Computed values

| crystal | symmetry | system | method | remark | result |
|---|---|---|---|---|---|
| niobium indium carbide MAX phase | P6_3/mmc | - | r2SCAN meta-GGA | - | DOS near EF (about ±0.2 eV) 0.421 states/eV per atom |
| MoCr5AlGa | Pmm2 | -2.4% biaxial strain parallel to (001) | GAM | - | DOS near EF (about ±0.2 eV) 0.677 states/eV per atom |
| Ca5Ag4Zn | - | (101)-oriented film, ~7 Å thick ({510} of the parent cubic lattice) | HSE06 hybrid DFT | - | DOS near EF (about ±0.2 eV) 0.462 states/eV per atom |
| TaNiCu2 | P4/mmm | - | HSE06 hybrid DFT | - | DOS near EF (about ±0.2 eV) 0.517 states/eV per atom; mean carrier speed at the Fermi energy 4.284 10⁵ m/s |
| ScNi4Ag | F-43m | - | PBEsol+U | - | DOS near EF (about ±0.2 eV) 1.069 states/eV per atom |
| TiNiFe2Ir2Al2 | P-4m2 | - | GGA-PBEsol | not the ground state | DOS near EF (about ±0.2 eV) 0.889 states/eV per atom; spin polarization P close to the Fermi level -42.63 %; highest spin moment of any atom 1.214 μB; magnetocrystalline anisotropy per atom (positive favours an easy axis over an easy plane) -0.115 meV atom⁻¹; MAE density (easy axis if positive) -1.458 MJ/m³; orbital moment m_orb of the most strongly magnetic element 0.030 μB |
| HfTaSe2Te2 | P2/m | 2D sheet, 2 ML | optB88-vdW | - | DOS near EF (about ±0.2 eV) 0.462 states/eV per atom |
| NiCu2Pt | P4/mmm | - | TM | - | DOS near EF (about ±0.2 eV) 1.192 states/eV per atom; mean carrier speed at the Fermi energy 2.828 10⁵ m/s |